Simulation summary

## GaNiCa (P4/nmm, no. 129)
DFT (r2SCAN) results
modulus of the nickel nuclear quadrupole coupling e²Qq/h: 3.72 MHz
max. NQR freq. (Ni): 1.86 MHz
Ga-site V$_{zz}$: 2.35 ×10²¹ V/m²
asymmetry parameter of the electric field gradient at Ga: 0.00
modulus of the gallium nuclear quadrupole coupling e²Qq/h: 9.72 MHz
max. NQR freq. (Ga): 4.86 MHz

## Ga$_{2}$Ag$_{4}$Cu (Cmmm, no. 65)
DFT (r2SCAN) results
modulus of the gallium nuclear quadrupole coupling e²Qq/h: 12.4 MHz
max. NQR freq. (Ga): 6.54 MHz

## Cr$_{2}$S$_{2}$BrCl (Pmm2, no. 25)
r2SCAN+rVV10 results
modulus of the chlorine nuclear quadrupole coupling e²Qq/h: 19.7 MHz
max. NQR freq. (Cl): 10.1 MHz

## TiLi$_{2}$SiO$_{5}$ (P4/nmm, no. 129)
DFT (r2SCAN) results
modulus of the titanium nuclear quadrupole coupling e²Qq/h: 10.4 MHz
max. NQR freq. (Ti): 2.23 MHz
Si-site V$_{zz}$: 0.28 ×10²¹ V/m²
asymmetry parameter of the electric field gradient at Si: 0.00

## CrScMgS$_{4}$ (Imma, no. 74)
DFT (r2SCAN) results
modulus of the scandium nuclear quadrupole coupling e²Qq/h: 6.04 MHz
max. NQR freq. (Sc): 1.29 MHz
Cr-site V$_{zz}$: -1.01 ×10²¹ V/m²
asymmetry parameter of the electric field gradient at Cr: 0.51
modulus of the chromium nuclear quadrupole coupling e²Qq/h: 3.67 MHz
max. NQR freq. (Cr): 1.91 MHz

## Zn$_{2}$Ni$_{3}$La$_{2}$ (C2/m, no. 12)
DFT (r2SCAN) results
modulus of the zinc nuclear quadrupole coupling e²Qq/h: 13.5 MHz
max. NQR freq. (Zn): 3.67 MHz

## HfOSCl6 (P21/c)
r2SCAN+rVV10 results
modulus of the oxygen nuclear quadrupole coupling e²Qq/h: 8.03 MHz
max. NQR freq. (O): 2.40 MHz
S-site V$_{zz}$: -18.2 ×10²¹ V/m²
asymmetry parameter of the electric field gradient at S: 0.03
modulus of the sulfur nuclear quadrupole coupling e²Qq/h: 30.5 MHz
max. NQR freq. (S): 15.2 MHz

## CuPdNb (I4mm, no. 107)
DFT (r2SCAN) results
modulus of the palladium nuclear quadrupole coupling e²Qq/h: 38.1 MHz
max. NQR freq. (Pd): 11.4 MHz
Cu-site V$_{zz}$: -0.87 ×10²¹ V/m²
asymmetry parameter of the electric field gradient at Cu: 0.00
modulus of the copper nuclear quadrupole coupling e²Qq/h: 4.63 MHz
max. NQR freq. (Cu): 2.32 MHz

## MgMn$_{2}$P$_{2}$O$_{8}$ (Amm2, no. 38)
r2SCAN+U results
modulus of the manganese nuclear quadrupole coupling e²Qq/h: 27.0 MHz
max. NQR freq. (Mn): 7.59 MHz

## FeMnTi (Imma, no. 74)
DFT (r2SCAN) results
modulus of the manganese nuclear quadrupole coupling e²Qq/h: 34.5 MHz
max. NQR freq. (Mn): 10.3 MHz
Fe-site V$_{zz}$: -5.30 ×10²¹ V/m²
asymmetry parameter of the electric field gradient at Fe: 0.16

## Co$_{12}$GdB$_{6}$ (R$\bar{3}$m, no. 166)
DFT (r2SCAN) results
modulus of the boron nuclear quadrupole coupling e²Qq/h: 0.699 MHz
max. NQR freq. (B): 0.374 MHz

## HfCu2Ga2 (I4/mmm)
DFT (r2SCAN) results
modulus of the copper nuclear quadrupole coupling e²Qq/h: 1.74 MHz
max. NQR freq. (Cu): 0.870 MHz
Ga-site V$_{zz}$: 1.84 ×10²¹ V/m²
asymmetry parameter of the electric field gradient at Ga: 0.00
modulus of the gallium nuclear quadrupole coupling e²Qq/h: 7.62 MHz
max. NQR freq. (Ga): 3.81 MHz

## Hg$_{3}$K$_{6}$Rb$_{2}$O (C2/m, no. 12)
DFT (r2SCAN) results
modulus of the oxygen nuclear quadrupole coupling e²Qq/h: 0.086 MHz
max. NQR freq. (O): 0.024 MHz

## GaPtSrGe$_{2}$ (I$\bar{4}$m2, no. 119)
DFT (r2SCAN) results
modulus of the gallium nuclear quadrupole coupling e²Qq/h: 23.5 MHz
max. NQR freq. (Ga): 11.7 MHz
Ge-site V$_{zz}$: -5.31 ×10²¹ V/m²
asymmetry parameter of the electric field gradient at Ge: 0.75
modulus of the germanium nuclear quadrupole coupling e²Qq/h: 25.2 MHz
max. NQR freq. (Ge): 4.00 MHz

## CuBaAsF (P4/nmm, no. 129)
DFT (r2SCAN) results
modulus of the copper nuclear quadrupole coupling e²Qq/h: 1.26 MHz
max. NQR freq. (Cu): 0.628 MHz
As-site V$_{zz}$: 2.28 ×10²¹ V/m²
asymmetry parameter of the electric field gradient at As: 0.00
modulus of the arsenic nuclear quadrupole coupling e²Qq/h: 17.1 MHz
max. NQR freq. (As): 8.56 MHz

## Zr3Ni2PtZn3 (P-62m)
DFT (r2SCAN) results
modulus of the nickel nuclear quadrupole coupling e²Qq/h: 26.0 MHz
max. NQR freq. (Ni): 13.0 MHz
Zn-site V$_{zz}$: 1.43 ×10²¹ V/m²
asymmetry parameter of the electric field gradient at Zn: 0.24
modulus of the zinc nuclear quadrupole coupling e²Qq/h: 4.22 MHz
max. NQR freq. (Zn): 1.25 MHz

## C17H16INO2 (P21)
r2SCAN+rVV10 results
modulus of the iodine nuclear quadrupole coupling e²Qq/h: 1774 MHz
max. NQR freq. (I): 532 MHz

## AgCuNa$_{4}$P$_{2}$ (C2/m, no. 12)
DFT (r2SCAN) results
modulus of the copper nuclear quadrupole coupling e²Qq/h: 50.5 MHz
max. NQR freq. (Cu): 25.5 MHz
Ag-site V$_{zz}$: -22.7 ×10²¹ V/m²
asymmetry parameter of the electric field gradient at Ag: 0.29
P-site V$_{zz}$: 2.21 ×10²¹ V/m²
asymmetry parameter of the electric field gradient at P: 0.28

## Ti3Au2In3 (P-62m)
DFT (r2SCAN) results
modulus of the indium nuclear quadrupole coupling e²Qq/h: 202 MHz
max. NQR freq. (In): 33.3 MHz

## CrGe$_{2}$F$_{6}$ (C2/c, no. 15)
r2SCAN+U+rVV10 results
modulus of the germanium nuclear quadrupole coupling e²Qq/h: 93.5 MHz
max. NQR freq. (Ge): 15.4 MHz

## V$_{2}$NaK$_{3}$O$_{7}$ (C2/m, no. 12)
DFT (r2SCAN) results
modulus of the vanadium nuclear quadrupole coupling e²Qq/h: 5.36 MHz
max. NQR freq. (V): 1.14 MHz

## Pd$_{14}$MnCr (P4/mmm, no. 123)
DFT (r2SCAN) results
modulus of the manganese nuclear quadrupole coupling e²Qq/h: 2.18 MHz
max. NQR freq. (Mn): 0.655 MHz

## CaGeF$_{4}$ (Amm2, no. 38)
DFT (r2SCAN) results
modulus of the germanium nuclear quadrupole coupling e²Qq/h: 10.0 MHz
max. NQR freq. (Ge): 1.64 MHz
F-site V$_{zz}$: 5.39 ×10²¹ V/m²
asymmetry parameter of the electric field gradient at F: 0.70

## AlZr$_{6}$Sb$_{2}$ (P$\bar{6}$2m, no. 189)
DFT (r2SCAN) results
modulus of the antimony nuclear quadrupole coupling e²Qq/h: 51.3 MHz
max. NQR freq. (Sb): 15.4 MHz